First-principles data

amorphous silver-antimony-selenium (7 at.% Ag, 35 at.% Sb and 58 at.% Se) / r2SCAN+rVV10 (remark: a learned potential made the glass) / volumetric mass density: 5.465 g/cm³ / E-modulus: 22.7 GPa / average bond length: 2.664 Å / formation energy: -0.172 eV/atom
trigonal PrCoIrO6 [P312] / HSE06 hybrid DFT (remark: 4f levels left out) / calculated direct band gap: 1.92 eV
LaRh2Sn2 [P4/nmm] / r2SCAN meta-GGA / incompressibility: 119 GPa
trigonal RbKNbF6 [P-31c] / r2SCAN meta-GGA / Vzz at the F nucleus: 4.62 ×10²¹ V/m² / asymmetry parameter of the electric field gradient at F: 0.60
BaPO3F [P21/c], (110) surface, ending in F over O and O, from the bulk band edges / r2SCAN meta-GGA / surface ionisation energy: 7.17 eV
L21 Fe2TiSi / r2SCAN meta-GGA / ρ_calc: 6.93 g/cm³ / E_hull (compound itself excluded from the hull): -37 meV/atom / atomisation energy per atom: 5.20 eV/atom
CaMg3O4 [Cmmm], electrons / HSE06 + SOC / largest ratio of power factor to scattering time at 300 K: 2.5 ×10¹⁰ W/(m K² s) / largest ratio of power factor to scattering time at 600 K: 6.9 ×10¹⁰ W/(m K² s) / largest ratio of power factor to scattering time at 900 K: 12 ×10¹⁰ W/(m K² s)
Ti3AgC [Cmcm] / r2SCAN meta-GGA / average Bader volume of Ti: 11.4 Å^3 / average Bader volume of Ag: 25.5 Å^3 / average Bader volume of C: 14.0 Å^3
hexagonal Ce3AlCrS7 [P6_3] / r2SCAN meta-GGA / local magnetic moment on Ce: 1.04 μ_B / local magnetic moment on Cr: 3.35 μ_B
orthorhombic ErSeI [Pmmn] / r2SCAN+rVV10 / Vzz at the Se nucleus: 1.64 ×10²¹ V/m² / asymmetry parameter of the electric field gradient at Se: 0.32 / Vzz at the I nucleus: -13.7 ×10²¹ V/m² / asymmetry parameter of the electric field gradient at I: 0.17 / I NQCC (absolute value): 228 MHz / highest pure quadrupole resonance frequency of iodine: 68.0 MHz
hexagonal Ti5Sn3Si [P6_3/mcm] / r2SCAN meta-GGA / Im ε_inter at ħω = 3 eV: 15 / Im ε_inter at ħω = 5 eV: 12
orthorhombic NpFeC2 [Amm2] / r2SCAN meta-GGA / mean Bader effective charge QB of Np: 1.68 e / mean Bader effective charge QB of Fe: 0.43 e / mean Bader effective charge QB of C: -1.05 e
SrNi6Sn6 [Immm] / r2SCAN meta-GGA / density of states at the Fermi energy: 0.59 per eV per atom
MgI2/WSe2 vdW heterojunction / r2SCAN+rVV10 with HSE06 band edges / conduction-band offset (MgI2 minus WSe2): 0.993 eV
monoclinic Li2FeP2O7 [P2_1] / r2SCAN+U / effective mass of holes at 4° to the a-axis: 46 m0
tetragonal AgZnAsO4 [I-4] / r2SCAN meta-GGA (remark: doubtful) / hole effective mass (harmonic mean over directions): 2.178 m0